DFT results

Crystal, Space group, Functional, Result
antiperovskite Mn3GaC, -, DFT-PBE, cell volume 55.56 Å³; number of formula units Z 1
intermetallic Fe2CoRh, "Fm-3m, No. 225", DFT-PBEsol, cell volume 192.9 Å³; number of formula units Z 4
CaPdP, P-6m2, DFT-PBEsol, cell volume 57.99 Å³; number of formula units Z 1; volume per atom 19.33 Å³
CH4N2Se, "P21/c, No. 14", r²SCAN+D3(BJ), cell volume 400.7 Å³; number of atoms in the cell 32
MgCN2, "R-3m, No. 166", DFT (LDA), cell volume (hexagonal axes) 127.3 Å³; number of formula units Z 3
HfZr2In3C6 (hafnium zirconium indium carbide), "Pm, No. 6", PET-OMAD-S (machine-learned potential), cell volume 157.2 Å³; number of atoms in the cell 12
Na2Ni3Se4 (sodium nickel selenide), "Immm, No. 71", DFT (r2SCAN), cell volume (Z = 2) 342.9 Å³
Mg2Au5P2 (magnesium gold phosphide), "P4/mmm, No. 123", DFT (r2SCAN), cell volume 160.0 Å³; number of atoms in the cell 9